Simulation summary

- orthorhombic CsK2BSe3 (Pmmn, #59): r2SCAN+rVV10 electron effective mass along c 0.35 m₀, effective mass of electrons along the crystallographic a axis 0.43 m₀, electron m* (∥ b) 0.66 m₀
- Rb6H5Cl (C2/m): r2SCAN + SOC r2SCAN gap with SOC 3.80 eV
- triclinic Np3O8F2 (P-1, #2): r2SCAN+rVV10 shifted to the HSE06 gap principal refractive index at 589 nm (37° from a) 1.74, refractive index (589 nm, 28° from c) 2.10, principal refractive index at 589 nm (54° from a) 2.20
- film of tetragonal SrTiN2(001) on cubic ZnS(100): r2SCAN+rVV10 with HSE06 band edges VBO (SrTiN2 − ZnS) 0.96 eV, CBO (SrTiN2 − ZnS) -0.52 eV
- orthorhombic InB3N2P2 (Pmm2, #25), (010) biaxial strain, ε_∥ = +3%, ε_⊥ = 0: HSEsol calculated lowest direct band-gap energy E_dir 0.799 eV, median photon energy hν for optical transitions 2.717 eV
- tetragonal Li2BaGeSe4(100) (I-42m, #121): r2SCAN+rVV10 surface ionisation energy 6.14 eV
- monoclinic La6Si2AsTe3 (C2/m, #12): r2SCAN+rVV10 ⟨V_Bader⟩(La) 24.1 Å^3, ⟨V_Bader⟩(Si) 37.3 Å^3, ⟨V_Bader⟩(As) 36.5 Å^3, ⟨V_Bader⟩(Te) 43.1 Å^3
- orthorhombic Fe2Pt intermetallic (Immm, #71): r2SCAN + SOC spin part of the magnetisation 1.87 T
- Th6AsSe2S3 (C2/m): DFT (r2SCAN) 6d-projected local density of states at the Fermi level per eV per thorium atom 0.62, 5f-projected local density of states at the Fermi level per eV per thorium atom 0.41, 4s-projected local density of states at the Fermi level per eV per arsenic atom 0.001, 4p-projected local density of states at the Fermi level per eV per arsenic atom 0.054, 4p-projected local density of states at the Fermi level per eV per selenium atom 0.034, 3p-projected local density of states at the Fermi level per eV per sulfur atom 0.039
- orthorhombic ScMg2 intermetallic (Cmcm, #63): DFT (r2SCAN) average volume per atom 23.2 Å³/atom
- amorphous ZrO2-Nb2O5 (25 mol% Nb2O5, balance ZrO2): r2SCAN+rVV10 (remark: a learned potential made the glass; this method failed its lab check; its conductivities tend to be low) κ_AF(300 K) 0.963 W m-1 K-1, thermal diffusivity at room temperature 0.396 mm²/s
- Mg(NO3)2·2H2O (P21/c), (100) surface, ending in O over H, from the bulk band edges: hybrid DFT (HSE06) surface ionisation energy 8.44 eV
- tetragonal Rb2CsNbSe4 (rubidium cesium niobium selenide) (I-42m, #121): SevenNet-0 (machine-learned potential) (remark: doubtful: it relaxed to a cell whose proportions differ from the given one's by over 8%) isotropic shear modulus μ (Hill approximation) 1.28 GPa, modulus of elasticity (Hill average) 3.71 GPa, elastic modulus C11 14.53 GPa, elastic modulus C12 13.19 GPa, elastic modulus C13 9.32 GPa, elastic modulus C33 12.85 GPa
- monoclinic HfPt2S2Se4 (Cm, #8): HSE06+D3(BJ) calculated band gap E_g 1.24 eV
- Pm-3m PdCu3(100) on Fd-3m Bi2Ru2O7(100): r2SCAN+rVV10 closest atomic contact across the interface 1.98 Å
- güggenite (Cu2MgO3): hybrid DFT (HSE06) largest sphere-integrated Cu moment magnitude 0.70 μB, largest sphere-integrated O moment magnitude 0.12 μB [lab value: ordered moment = 0.32 μB (for Cu, very low temperature)]
- Zr7Mo5C12 (P-62m), dilute Cu solute: DFT (r2SCAN) dissolution energy of copper 2.43 eV, enthalpy of solution of Cu at saturation 2.43 eV, lattice volume change per dissolved copper atom 9.7 Å^3, solution enthalpy difference (at saturation minus from the element) 0.00 eV
- orthorhombic Cs2BeHfS4 (cesium beryllium hafnium sulfide) (Fddd, #70): hybrid DFT (HSE06) calculated smallest direct gap 4.01 eV, calculated E_g^SOC 3.89 eV, calculated min. direct gap (incl. SOC) 4.01 eV
- Li2BaMg(PO4)2 (P-3), at 300 K: DFT (r2SCAN) lattice thermal conductivity along the a axis 3.5 W m-1 K-1, phonon thermal conductivity along b 3.5 W m-1 K-1, lattice thermal conductivity κ_l in the c direction 2.3 W m-1 K-1
- orthorhombic divanadium pentoxide (V2O5) (Pnma, #62): r2SCAN+U+rVV10 mass density 3.55 g/cm3, formation energy with respect to competing phases 24 meV atom⁻¹ [lab value: V2O5 (Pmmn): density = 3.4 g/cm³ (given as relative density)]
- rhombohedral RbTl2NpCl6 (rubidium thallium neptunium chloride) (R3, #146): r2SCAN+rVV10 magnetization 0.14 T
- trigonal MoPtSe2Te2 (P-3m1, #164): r2SCAN+rVV10 heat of formation -0.26 eV atom⁻¹
- tetragonal Sc2ZrTiCu8 intermetallic (I4/mmm, #139): hybrid DFT (HSE06) calculated band gap E_g 0.00 eV
- Al0.5Ga0.5As/In0.125Ga0.875As0.875Sb0.125 on GaAs(001): HSE06 + SOC CBO (In0.125Ga0.875As0.875Sb0.125 − Al0.5Ga0.5As) -0.530 eV, VBO (Al0.5Ga0.5As − In0.125Ga0.875As0.875Sb0.125) -0.549 eV, calculated bandgap of Al0.5Ga0.5As 1.96 eV, calculated bandgap of In0.125Ga0.875As0.875Sb0.125 0.877 eV
- orthorhombic LiTeI4 (Cccm, #66): hybrid DFT (HSE06) calculated E_g^SOC 0.00 eV
- 2H-tungsten(IV) telluride (P63/mmc, #194), arsenic at the tungsten position (AsW), 1-in-8 replacement: DFT (r2SCAN) calculated highest occupied to lowest unoccupied eigenvalue gap 0.000 eV
- monoclinic La4ZnCd2HgSi4 (C2, #5), P = 6 GPa: DFT (r2SCAN) electronic density of states near the Fermi level (within about 0.4 eV) 0.546 states/eV per atom
- monoclinic YAgW2O8 (yttrium silver tungsten oxide) (C2/m, #12), (11-1) surface, Ag-terminated, with half a layer of O, half a layer of O and O beneath: DFT (r2SCAN) surface energy per unit area 0.77 J/m^2
- cubic Li(110) on a cubic Co2FeGa(110) substrate: r2SCAN+rVV10 ideal work of separation 2.01 J/m^2, closest atomic contact across the interface 2.40 Å, work function of Li minus that of Co2FeGa -1.48 eV
- monoclinic Sc4ZrO (scandium zirconium oxide) (C2/c, #15): DFT (r2SCAN) shear modulus G 48.0 GPa, elastic modulus (E) 121 GPa, transverse contraction ratio 0.26, mass density 3.99 g/cm3, bulk modulus B 84.1 GPa, universal anisotropy index A^U 0.06
- I4/mmm Ba4As2O(001) on Pmc21 AlInN2(110) [wurtzite (10-10)], fit 3: r2SCAN+rVV10 ideal work of separation 1.81 J/m^2, closest atomic contact across the interface 2.50 Å, interface dipole Δ -1.42 eV
- hexagonal Mg2IrAl intermetallic (P63/mmc, #194): DFT (r2SCAN) calculated band gap E_g 0.00 eV